r2SCAN+rVV10 gives Ca3 Te2 in R-3m, no. 166 an electronic DOS at the Fermi energy of 0.25 per eV per atom.

r2SCAN+rVV10 predicts that Br7 Cd2 Cs2 K1 in I4/mmm, no. 139 has an E(VB) − E(VB−1) of 0.00 eV.

r2SCAN meta-GGA predicts that La5Mg2Ru3 in I213 has a plasma frequency ω_p of 1.41 eV, a √⟨v_F²⟩ of 2.20 ×10⁵ m/s and a ρλ of 60.4 ×10⁻¹⁶ Ω m².

r2SCAN meta-GGA gives Pd1 Zn4 Zr5 in P4/mmm, no. 123 a magnetic moment of 0.08 μB/atom.

r2SCAN meta-GGA gives Au1 Ir3 Y4 in P4/mmm, no. 123 a reflectivity (450 nm) of 37 %, a reflectivity (550 nm) of 42 %, a reflectivity (633 nm) of 56 % and a reflectivity (650 nm) of 58 %.

r2SCAN, for the best-conducting or the mean polarisation gives delta-tantalum mononitride in Fm-3m, no. 225 (remark: above a zero of ε1 at 4.35 eV that is too damped to count) a lowest plasmon energy for the most conductive or the average polarisation of 17.70 eV.

r2SCAN+rVV10 predicts that CaAuBi2 in I4/mmm has an avg. Bader vol. (Ca) of 14.3 Å^3, an avg. Bader vol. (Au) of 25.2 Å^3 and an avg. Bader vol. (Bi) of 32.8 Å^3.

r2SCAN meta-GGA gives Bi1 Hf2 Pd9 in P4/mmm, no. 123 an optical dielectric constant (real part, 633 nm) of 14 and an imaginary part of the dielectric function at 633 nm of 30.

r2SCAN+U gives Li1 Mn3 O8 Y1 in Cm, no. 8 (remark: the magnetic order is undecided) a magnetic moment of 0.69 μB/atom.

r2SCAN meta-GGA gives the (10-11) facet of N4 Ti1 Zr3 in P-3m1, no. 164 a workfunction of 3.19 eV.

r2SCAN+U shifted to the HSE06 gap gives Al2 Fe1 O12 P3 in P1, no. 1 a direct absorption onset at α = 1 μm⁻¹ of 4.63 eV, a computed optical absorption onset relative to E_g of 0.00 eV, a direct absorption onset at α = 10 μm⁻¹ of 4.79 eV, an α at 589 nm (direct transitions only) of 0.00 per μm and an ideal solar conversion efficiency of a 0.5 micron thick PV cell without phonon-assisted absorption of 0.0 %.

HSE06 hybrid DFT predicts that Ba3B2N4 (barium nitridoborate) in P212121, no. 19 has a magnetic moment of 0.00 μB/atom.